With r²SCAN+rVV10, we obtain for monoclinic C3H6S4 (P21/c, #14) an elastic modulus c44 of 5.8 GPa, an elastic modulus c55 of 6.8 GPa, an elastic modulus c66 of 5.5 GPa, an elastic modulus c15 of -0.2 GPa, an elastic modulus c25 of -1.2 GPa and an elastic modulus c35 of 2.4 GPa.

Calculations on orthorhombic FeNi4Pt3 (Immm, #71) with DFT (r2SCAN) yield an elastic modulus c11 of 301 GPa, an elastic modulus c12 of 181 GPa, an elastic modulus c13 of 183 GPa, an elastic modulus c22 of 330 GPa, an elastic modulus c23 of 184 GPa and an elastic modulus c33 of 318 GPa.

Calculations on NASICON-type AgO12P3Ti2 with DFT (r2SCAN) yield an elastic modulus c11 of 232 GPa, an elastic modulus c12 of 105 GPa, an elastic modulus c13 of 99.0 GPa, an elastic modulus c33 of 192 GPa, an elastic modulus c44 of 56.1 GPa and an elastic modulus c14 of -11.0 GPa.

Calculations on Mn5Co3 (Cmmm) with DFT (r2SCAN) yield an elastic modulus c11 of 299 GPa, an elastic modulus c12 of 106 GPa, an elastic modulus c13 of 43.4 GPa, an elastic modulus c22 of 214 GPa, an elastic modulus c23 of 99.8 GPa and an elastic modulus c33 of 298 GPa.

With r²SCAN+U, we obtain for Ca2AlVO5 (Cm) an elastic modulus c11 of 257 GPa, an elastic modulus c12 of 83.5 GPa, an elastic modulus c13 of 107 GPa, an elastic modulus c22 of 233 GPa, an elastic modulus c23 of 88.8 GPa and an elastic modulus c33 of 251 GPa.

Calculations on BaMg4Ge3 (P4/mmm) with DFT (r2SCAN) yield an elastic modulus c11 of 117 GPa, an elastic modulus c12 of 17.4 GPa, an elastic modulus c13 of 24.5 GPa, an elastic modulus c33 of 99.3 GPa, an elastic modulus c44 of 46.8 GPa and an elastic modulus c66 of 42.5 GPa.

With DFT (r2SCAN), we obtain for orthorhombic B3Ti2 (Cmcm, #63) an elastic modulus c11 of 444 GPa, an elastic modulus c12 of 116 GPa, an elastic modulus c13 of 99.1 GPa, an elastic modulus c22 of 561 GPa, an elastic modulus c23 of 56.1 GPa and an elastic modulus c33 of 626 GPa.

Calculations on orthorhombic Ba4CaMg3 (Pmmm, #47) with DFT (r2SCAN) yield an elastic modulus c44 of 2.5 GPa, an elastic modulus c55 of 15.7 GPa and an elastic modulus c66 of 15.4 GPa.